Within HSE06, tetragonal ZnCa4O5 (I4, No. 79) is found to have a volume of the unit cell of 262.8 Å³ and a number of formula units Z of 2.
Within PBE, ZrPtSi (Pnma) is found to have a volume of the unit cell (Z = 4) of 198.6 Å³.
tetragonal Sn2HfBa3O9 (P4/mmm, No. 123) was studied in PBEsol, where its volume of the unit cell equals 211.6 Å³ and its number of atoms in the cell equals 15.
Within PBEsol, cubic GaMnPt2 (Fm-3m, No. 225) is found to have a volume of the unit cell (16 atoms) of 230.8 Å³.
cubic nickel (Ni) (Fm-3m, No. 225) was studied in LDA, where its volume of the unit cell equals 40.28 Å³ and its number of atoms in the cell equals 4.
monoclinic niobium disulfide (NbS2) (Cm, No. 8) was studied in HSE06+D3(BJ), where its volume of the unit cell (6 atoms) equals 108.4 Å³.
monoclinic SnGe3SeTe3 (Pm, No. 6) was studied in LDA, where its volume of the unit cell (8 atoms) equals 205.2 Å³ and its volume per atom equals 25.66 Å³.
AlGaPSb (Pmc21) was studied in PBEsol, where its volume of the unit cell equals 193.9 Å³ and its number of formula units Z equals 2.
trigonal GaInP2 (P3m1, No. 156) was studied in GFN1-xTB (tight binding), where its volume of the unit cell equals 96.46 Å³ and its number of formula units Z equals 1.
Within r2SCAN, cubic Pt3CoSi8 (Pm-3m, No. 221) is found to have a volume of the unit cell of 180.1 Å³, a number of atoms in the cell of 12 and a volume per atom of 15.01 Å³.
tetragonal CuSrO2 was studied in WC, where its volume of the unit cell (Z = 1) equals 51.87 Å³.
Within r2SCAN, orthorhombic CoPaC2 (Amm2, No. 38) is found to have a volume of the unit cell (8 atoms) of 97.12 Å³.
Within MACE-MPA-0 (machine-learned potential), ZnTl2SnSb4 (I-42m) is found to have a volume of the unit cell of 561.5 Å³ and a number of atoms in the cell of 16.
rhombohedral CePbRa2O6 (R-3, No. 148) was studied in r2SCAN, where its volume of the unit cell (hexagonal axes) equals 509.7 Å³, its number of atoms in the cell equals 30 and its volume per atom equals 16.99 Å³.
monoclinic FeMnO3 (Cc, No. 9) was studied in r²SCAN+U, where its volume of the unit cell equals 204.2 Å³, its number of atoms in the cell equals 20 and its volume per atom equals 10.21 Å³.
Within PBEsol, tetragonal AlYLa2O6 (P4/mmm, No. 123) is found to have a volume of the unit cell (Z = 1) of 132.0 Å³.
orthorhombic AlTm2Ge3 (Pnma, No. 62) was studied in r2SCAN, where its volume of the unit cell equals 484.8 Å³ and its number of atoms in the cell equals 24.
Within PBEsol, hexagonal RhTiSi (P63/mmc, No. 194) is found to have a volume of the unit cell (6 atoms) of 82.34 Å³.
Within r2SCAN, orthorhombic AgZrSc2 (Imm2, No. 44) is found to have a volume of the unit cell (Z = 2) of 174.9 Å³.
Within r2SCAN, rhombohedral VSrO3 (R-3m, No. 166) is found to have a volume of the unit cell (hexagonal axes, Z = 18) of 1052 Å³.
La2CuSb2 (P-4m2) was studied in r²SCAN+rVV10, where its volume of the unit cell (5 atoms) equals 142.6 Å³.
tetragonal CrWTa4 (P4/mmm, No. 123) was studied in PBEsol, where its volume of the unit cell (6 atoms) equals 97.44 Å³.
monoclinic In8N4P2SbAs (Cm, No. 8) was studied in PET-OMAD-S (machine-learned potential), where its volume of the unit cell (Z = 2) equals 678.1 Å³.
fcc lanthanum trihydride was studied in PET-OMAD-S (machine-learned potential), where its volume of the unit cell (Z = 4) equals 167.0 Å³ and its volume per atom equals 10.44 Å³.
Within rigid-ion Morse (force field), cubic Zr4SrBa3O12 (Im-3m, No. 229) is found to have a volume of the unit cell of 587.2 Å³, a number of formula units Z of 2 and a volume per atom of 14.68 Å³.
monoclinic Ag5Sc (C2/m, No. 12) was studied in HISS+SOC, where its volume of the unit cell (Z = 2) equals 219.4 Å³.
Within HSE06, orthorhombic Ag2SrGeSe4 (I222, No. 23) is found to have a volume of the unit cell (Z = 2) of 416.6 Å³.
orthorhombic ZnBa2O3 (Immm, No. 71) was studied in WC, where its volume of the unit cell (Z = 2) equals 207.8 Å³ and its volume per atom equals 17.31 Å³.
monoclinic AlGa4InN6 (Cm, No. 8) was studied in PET-OMAD-S (machine-learned potential), where its volume of the unit cell equals 284.8 Å³, its number of atoms in the cell equals 24 and its volume per atom equals 11.87 Å³.
Within rigid-ion Morse (force field), SnGeSi4O12 (C2) is found to have a volume of the unit cell of 513.8 Å³, a number of atoms in the cell of 36 and a volume per atom of 14.27 Å³.
Within PBE, hexagonal TiGe (P63/mmc, No. 194) (remark: doubtful) is found to have a volume of the unit cell of 86.79 Å³ and a number of formula units Z of 2.
orthorhombic BiY4Te3 (Cmmm, No. 65) was studied in HSE06, where its volume of the unit cell (16 atoms) equals 471.7 Å³.